Computed values

## K₄Na₄Tl₃InAl₄F₂₄ (P4̄2m)
r2SCAN+rVV10 results
ρ_calc: 4.75 g/cm³
energy relative to competing phases: 7 meV per atom

## Pa₃Rh₃Sb₄ (I4̄3d), hydrogen in an interstitial position (Hᵢ), optimal growth conditions for forming the defect
r2SCAN with HSE06 band edges results
formation energy with the Fermi level at midgap: 1.13 eV

## Ta₂Pd₃Se₈ (Pbam)
HSE06 hybrid DFT results
calculated VBM–CBM gap: 1.24 eV

## PdF₂ (P3₁21)
r2SCAN meta-GGA results
hole effective mass in the ab plane: 5.2 mₑ
effective hole mass along the crystallographic c axis: 4.5 mₑ

## Sr₂Rh₅Zn₅ (Pmmm)
r2SCAN meta-GGA results
optical dielectric constant (real part, 633 nm): -9.4
optical dielectric constant (imaginary part, 633 nm): 18

## LuSeAt (Pmmn)
r2SCAN+rVV10 shifted to the HSE06 gap results
real part of the refractive index for E ∥ a at 589 nm: 2.63
index of refraction along b at a wavelength of 589 nm: 2.54
refractive index at 589 nm for light polarized along c: 2.47

## TlScF₆ (R3̄), at p = 10 GPa
MACE-MPA-0 (machine-learned potential) results
lowest zone-centre optic mode frequency (negative when imaginary): 44.59 cm⁻¹

## (101) LuTaO₄ surface (I4₁/a), O-terminated, with Lu beneath
r2SCAN meta-GGA results
O surface-atom displacement along the outward normal, referenced to the slab center: 0.05 Å

## amorphous Ta50La30Nb11Ti9 oxide
r2SCAN+rVV10 results
remark: a learned potential made the glass
clamped-ion relative permittivity: 4.36
static dielectric constant ε0: 23.0

## rhombohedral HoOF
r2SCAN meta-GGA results
remark: without LO-TO splitting
ω_max(Γ): 493 cm⁻¹

## RbAmO₂(CO₃) (P6₃/mmc)
r2SCAN meta-GGA results
EFG Vzz (Rb): -0.29 ×10²¹ V/m²
ηQ(Rb): 0.79
size of the Rb NMR quadrupolar coupling CQ: 0.952 MHz
max. NQR freq. (Rb): 0.524 MHz
EFG Vzz (C): 2.94 ×10²¹ V/m²
ηQ(C): 0.05

## I4̄2d CuGaS₂(110)/P4̄m2 InGaAs₂(100) [zincblende (110)] interface
r2SCAN+rVV10 results
ideal work of separation: 0.48 J m⁻²
shortest interatomic distance across the interface: 2.33 Å
interfacial dipole shift: 0.37 eV

## NaSnMoF6 (P-31c)
r2SCAN+U results
electron effective mass m*: 0.93 mₑ

## Mg6MnPt5 (Immm)
r2SCAN meta-GGA results
magnetisation μ0M: 0.24 T
degree of spin polarisation at the Fermi energy: -17 %

## Ti3CoPt2Ge3 (R32)
HSEsol results
volume: 14.2 Å^3/atom

## YWN₂ (P1̄)
r2SCAN meta-GGA results
ρ_calc: 10.57 g/cm³
cohesive energy of the solid: 6.47 eV atom⁻¹